Computed values

IrNi₅Se₁₂ (C2/m)
functional: r2SCAN+rVV10
mean atoms-in-molecules (AIM) charge on Ni: 0.49 e
mean atoms-in-molecules (AIM) charge on Ir: 0.25 e
mean atoms-in-molecules (AIM) charge on Se: -0.23 e

Mo3Te4 (R-3)
functional: r2SCAN
nearest-neighbour Mo–Mo distance: 2.67 angstrom
shortest Mo–Te bond length: 2.74 angstrom

SrLaAuTe2Se (Cmcm)
functional: r2SCAN+rVV10
occupation n_5d per La atom: 2.0
occupation n_4f per La atom: 0.2
centroid of the occupied La 4f PDOS (E_VBM = 0): -1.37 eV
occupation n_5d per Au atom: 9.7
centroid of the occupied Au 5d PDOS (E_VBM = 0): -3.91 eV
occupation n_5s per Te atom: 1.8

MgGa2S4 (I-4)
functional: r2SCAN
remark: without LO-TO splitting
highest-frequency Γ mode without LO–TO splitting: 368 cm^-1

silicon carbide (Imm2)
functional: evGW0@r2SCAN
calculated smallest valence-to-conduction band gap at the same k-point: 2.488 eV
observed: SiC (cubic, F-43m): smallest direct gap 6.0 eV (300 K)

CuTaZn₂ (P4mm)
functional: vdW-DF-cx
average volume per atom: 14 Å³/atom

AuSb₂Zn (Cm)
functional: r2SCAN
mean atoms-in-molecules (AIM) charge on Au: -0.63 e
mean atoms-in-molecules (AIM) charge on Zn: 0.42 e
mean atoms-in-molecules (AIM) charge on Sb: 0.11 e

NSi₃W₅ (P6₃/mcm), start: r²SCAN
functional: G0W0 from r2SCAN
G0W0 electron lifetime at 2 eV: 5.7 fs
electron inelastic mean free path λ at 2 eV in the G0W0 approximation: 1.6 nm
G0W0 hole lifetime at 2 eV: 6.2 fs
G0W0 hole inelastic mean free path at 2 eV: 2.1 nm
electron inelastic mean free path λ at 5 eV in the G0W0 approximation: 0.6 nm

AlBi₃In₂ (Cm)
functional: PBEsol
lowest optical phonon frequency at Γ (imaginary shown as negative): 19.95 cm^-1

Ag₅Al₃La₂ (P4̄m2)
functional: r2SCAN
B_0: 75 GPa

NH4BAsO4F (Cc)
functional: r2SCAN+rVV10 and r2SCAN
11 component of the elastic stiffness tensor in Voigt notation: 71.6 GPa
12 component of the elastic stiffness tensor in Voigt notation: 41.4 GPa
13 component of the elastic stiffness tensor in Voigt notation: 21.8 GPa
22 component of the elastic stiffness tensor in Voigt notation: 107 GPa
23 component of the elastic stiffness tensor in Voigt notation: 19.7 GPa
33 component of the elastic stiffness tensor in Voigt notation: 53.0 GPa

Ca2AgBiS4 (Fmm2)
functional: r2SCAN
remark: has imaginary modes
most imaginary phonon frequency: -47 cm^-1
maximum phonon frequency: 302 cm^-1
highest LO phonon frequency at Γ: 302 cm^-1

FeSi2 (Cmce), In on Si's site, site 16g at 0.13 0.23 0.45
functional: r2SCAN with HSE06 band edges
zero-phonon transition energy for electron capture by the q = 0 defect: 1.23 eV
Franck-Condon shift d_FC for capture of an electron by a center of charge 0: 0.20 eV
mean phonon energy ħω for electron capture at q = 0: 46 meV
Huang–Rhys factor S (lower bound, electron capture, q = 0): 4.3
classical barrier for electron capture by multiphonon emission at a center of charge 0: 1.37 eV
PL band maximum ħω_max for radiative capture of a CBM electron in charge state 0: 1.04 eV

LiMn₃O₈Zn₂ (C2/m)
functional: r2SCAN+U
electron effective mass in a direction tilted 2 degrees from the perpendicular to the ab plane: 0.59 mₑ
electron effective mass m_e* at 2° from a: 0.70 mₑ
m_e*[010]: 0.84 mₑ

BiMoO₄ (Cmcm)
functional: r2SCAN
net spin moment: 0.0 Bohr magnetons per atom

NaTlAl2(CN2)4 (P21212)
functional: r2SCAN
shear modulus: 36 GPa
E: 95 GPa

film of tetragonal CuAlSe₂(101) on tetragonal ZnGeP₂(101), fit 2
functional: r2SCAN+rVV10 with dielectric-dependent hybrid r2SCAN band edges
remark: this method missed its lab check
E_v(film) - E_v(substrate): -0.48 eV

FeHf₂Mn (Fm3̄m)
functional: r2SCAN
shear modulus: 39.1 GPa
E: 103 GPa
ν: 0.32
crystallographic density D_x: 11.3 g cm⁻³
bulk modulus: 92.9 GPa
A_U: 0.26

AlB2-type TaB2 (P6/mmm), dilute Au solute
functional: r2SCAN
remark: it replaces B
ΔH_sol at saturation: 3.77 eV
volume change of the host lattice: 17.6 Å³ per solute atom
maximum binding energy between the solute and a neighbouring vacancy: 0.53 eV

Ca₂CuPd₂ (Immm)
functional: r2SCAN
(ρλ)_max (worst transport axis): 21.0 ×10⁻¹⁶ Ω m²

B₂Ba₃Pt₆Rh (R3̄m)
functional: r2SCAN
E_f: -0.7 eV atom⁻¹

KP₃Zn₄ (R3̄m), P(Zn) center, 6c site (0, 0, 0.41), most favorable growth conditions for this defect
functional: r2SCAN with HSE06 band edges
remark: further charges may be stable
formation energy E_f of the defect with charge +3 for a Fermi level at the top of the valence band: 1.24 eV
formation energy E_f of the defect with charge +2 for a Fermi level at the top of the valence band: 1.50 eV
formation energy E_f of the defect with charge +1 for a Fermi level at the top of the valence band: 1.58 eV

HfInPSe₆ (P1)
functional: r2SCAN+rVV10
E_f: -0.6 eV atom⁻¹

In₁₂PdY₄ (Im3̄m)
functional: r2SCAN
Drude plasma energy ħΩ_p: 3.07 eV
rms band velocity at the Fermi level: 5.97 ×10⁵ m/s
resistivity–mean free path product (ρλ): 34.0 ×10⁻¹⁶ Ω m²